Computed values

r2SCAN run on cadmium metagermanate perovskite finished: unit-cell volume = 205.4 Å³, number of formula units Z = 4
r²SCAN+rVV10 run on Zr3TiO8 [No. 14] finished: volume of the conventional unit cell = 545.3 Å³, number of formula units Z = 4
r2SCAN run on Ti3MoB4 [Pm] finished: cell volume = 83.36 Å³, number of formula units Z = 1
r2SCAN run on Rb3Pd4F12 [Im-3m] finished: conventional cell volume = 604.6 Å³, number of atoms in the cell = 38, volume per atom = 15.91 Å³
PBEsol run on VTaNbC3 [No. 156] finished: unit cell volume = 61.69 Å³, number of atoms in the cell = 6
PET-OMAD-S+D3(BJ) (machine-learned potential) run on Be3N2 [P63/mmc] finished: cell volume (10 atoms) = 66.29 Å³
LDA run on CuSnO2 [P4mm] (remark: doubtful: it relaxed to a cell whose proportions differ from the given one's by over 8%) finished: volume of the unit cell (4 atoms) = 54.38 Å³
PET-MAD-S 1.6 (machine-learned potential) run on MgCd2BeTe4 [Pm] finished: volume of the unit cell = 250.9 Å³, number of formula units Z = 1, volume per atom = 31.36 Å³
HSE06 run on NaVO2(SeO4)·H2O [No. 14] finished: volume of the conventional unit cell (Z = 4) = 594.7 Å³
r²SCAN+rVV10 run on Sr3I2Cl4 [No. 166] finished: cell volume (hexagonal axes, 27 atoms) = 915.6 Å³, volume per atom = 33.91 Å³
MACE-MPA-0+D3(BJ) (machine-learned potential) run on HfZrO4 [Pc] finished: volume of the conventional unit cell = 141.9 Å³, number of atoms in the cell = 12
r2SCAN run on YIn3Te4 [No. 97] finished: volume of the unit cell (Z = 2) = 473.3 Å³, volume per atom = 29.58 Å³
MACE-MPA-0 (machine-learned potential) run on MoCoCu2 [P4mm] finished: unit cell volume (Z = 1) = 50.91 Å³, volume per atom = 12.73 Å³
r²SCAN+rVV10 run on HgTaI6 [No. 12] finished: volume of the conventional unit cell = 616.6 Å³, number of formula units Z = 2
r2SCAN run on Ca3Ge [No. 11] finished: volume of the conventional unit cell (8 atoms) = 267.4 Å³
r2SCAN run on LuFe10Si2 [No. 12] finished: unit-cell volume (26 atoms) = 329.9 Å³
r2SCAN run on Cd3IrO6 [No. 146] finished: volume of the unit cell (hexagonal axes, Z = 3) = 381.9 Å³, volume per atom = 12.73 Å³
PBEsol run on Sr3SSe2 [No. 164] finished: volume of the conventional unit cell = 171.9 Å³, number of formula units Z = 1, volume per atom = 28.65 Å³
MACE-MPA-0 (machine-learned potential) run on MgNi4S6 [No. 148] finished: unit cell volume (hexagonal axes, Z = 3) = 495.5 Å³
r²SCAN+rVV10 run on LiGeF3 [No. 148] finished: unit cell volume (hexagonal axes, Z = 6) = 407.4 Å³
r²SCAN+rVV10 run on KNaBeBr4 [P21/m] finished: cell volume V (14 atoms) = 388.9 Å³
r²SCAN+rVV10 run on CaAuZn [Pnma] finished: unit-cell volume = 248.6 Å³, number of formula units Z = 4
r2SCAN run on LaNi2P4 [No. 139] finished: unit cell volume = 233.1 Å³, number of formula units Z = 2, volume per atom = 16.65 Å³
HSE06 run on Sr3Ga2P4 [No. 58] finished: unit cell volume = 451.8 Å³, number of formula units Z = 2
PBE run on Ga2P3O9F3 [No. 1] finished: cell volume V = 311.8 Å³, number of formula units Z = 1
PBEsol run on TaVC2 [No. 123] finished: unit-cell volume = 40.00 Å³, number of atoms in the cell = 4
PBEsol run on Sr3Cu2Zn2Sb4 [P-3m1] finished: unit cell volume (Z = 1) = 283.7 Å³
AM05 run on AlIn3Se4 [Pm-3m] finished: unit-cell volume = 189.1 Å³, number of formula units Z = 1
PBE run on LaGdCu2O4 [No. 12] finished: volume of the conventional unit cell (Z = 2) = 277.8 Å³
r2SCAN run on Sr2Ir2Sn [No. 15] finished: unit cell volume = 495.6 Å³, number of formula units Z = 4
vdW-DF-C09 run on La3TiAl2O9 [No. 123] finished: unit-cell volume = 169.5 Å³, number of formula units Z = 1, volume per atom = 11.30 Å³
HISS run on ZrSc3Ag4Ga4 [No. 12] finished: cell volume V (24 atoms) = 445.5 Å³